DFT results

WC predicts that BiRhF6 [R-3] has a conventional cell volume (hexagonal axes, Z = 3) of 367.2 Å³. r2SCAN+D3(BJ) gives ScTiZr6Cu4 [I4mm] a unit cell volume of 440.4 Å³ and a number of formula units Z of 2. PET-OMat-S (machine-learned potential) gives Nb4CrCuB4 (niobium chromium copper boride) [P4/m] a unit cell volume (10 atoms) of 116.3 Å³. PET-OMat-S (machine-learned potential) gives CuAgGeSeTe2 [P21] a cell volume V (Z = 2) of 335.2 Å³ and a volume per atom of 27.93 Å³. MACE-MPA-0+D3(BJ) (machine-learned potential) predicts that CdZnO2 (cadmium zinc oxide) [P63mc] has a unit cell volume of 114.0 Å³ and a number of atoms in the cell of 8. OFR2 predicts that CaAlAs (calcium aluminum arsenide) [I4/mmm] has a unit cell volume (12 atoms) of 252.3 Å³ and a volume per atom of 21.02 Å³. rev-vdW-DF2 predicts that In2GaAsSb2 [P3m1] has a volume of the unit cell (12 atoms) of 385.8 Å³ and a volume per atom of 32.15 Å³. r2SCAN predicts that Al4SiC4 [P63mc] has a unit cell volume of 201.1 Å³, a number of atoms in the cell of 18 and a volume per atom of 11.17 Å³. r2SCAN+rVV10 gives Sb2TeSe2 [R-3m] a unit cell volume (hexagonal axes) of 435.6 Å³ and a number of atoms in the cell of 15. HSE06 predicts that intermetallic Zr2RuRh [Amm2] has a conventional cell volume of 281.7 Å³ and a number of atoms in the cell of 16. PBE+U predicts that intermetallic Eu10RuAu3 [P63/mmc] has a cell volume of 929.3 Å³ and a number of atoms in the cell of 28. r2SCAN+rVV10 predicts that Rb3Sb7 (rubidium antimonide) [R-3] has a unit-cell volume (hexagonal axes) of 2478 Å³, a number of atoms in the cell of 60 and a volume per atom of 41.30 Å³. r2SCAN+rVV10 gives BaZnF4 [Cmc21] a unit cell volume (Z = 4) of 348.2 Å³ and a volume per atom of 14.51 Å³. LAK predicts that W2MoB2 [P4/mbm] has a unit cell volume (Z = 2) of 116.2 Å³ and a volume per atom of 11.62 Å³. r2SCAN+SOC predicts that intermetallic Ti3TaSn2 [P-3m1] has a unit-cell volume of 108.6 Å³, a number of atoms in the cell of 6 and a volume per atom of 18.11 Å³. r2SCAN predicts that HfNb5Au2 [P-4m2] has a unit-cell volume of 145.1 Å³, a number of formula units Z of 1 and a volume per atom of 18.14 Å³.